DFT results

Calculations on O3-NaScO2 [No. 166] with PW91 yield a hole mass (harmonic mean over directions) of 0.999 m_e.

With r²SCAN, we obtain for 3C-SiC (uniaxially strained by -0.8% along [110]) a hole mass (harmonic mean over directions) of 0.478 m_e, an energy relative to the unstrained cell of 0.912 meV/atom and a uniaxial stress, positive in tension of -3.955 GPa. When unstrained SiC (3C, F-43m) is measured, the hole mass is 0.45 m_e.

Calculations on HfSiC2 [No. 160] (biaxial ε_∥ = -1.2%, (0001) plane) with SCAN (remark: doubtful) yield a hole mass (harmonic mean over directions) of 1.158 m_e.

With PBE+D3(BJ), we obtain for ordered In0.5Ga0.5S [No. 186] (biaxial ε_∥ = -1.5%, (0001) plane) a hole mass (harmonic mean over directions) of 0.359 m_e, an energy relative to the unstrained cell of 4.032 meV/atom and a mean in-plane stress, positive in tension of -1.745 GPa.

With r²SCAN, we obtain for AlBN2 [Pmc21] (+2% uniaxial strain along [100]) (remark: doubtful) a hole mass (harmonic mean over directions) of 0.969 m_e.

Calculations on ordered In0.25Ga0.75P0.75As0.25 [No. 8] (biaxial ε_∥ = -1%, (001) plane) with PBEsol yield a hole mass (harmonic mean over directions) of 0.157 m_e, an energy relative to the unstrained cell of 2.049 meV/atom and a mean in-plane stress, positive in tension of -1.419 GPa.

Calculations on rhombohedral BaTiO3 [R3m] (+3% uniaxial strain along [0001]) with LDA yield a hole mass (harmonic mean over directions) of 1.164 m_e, an energy relative to the unstrained cell of 8.294 meV/atom and a uniaxial stress, positive in tension of 7.168 GPa.

Calculations on cubic perovskite RbZnF3 (cell parameters taken from KZnF3) with r²SCAN (remark: doubtful) yield a hole mass (harmonic mean over directions) of 1.113 m_e.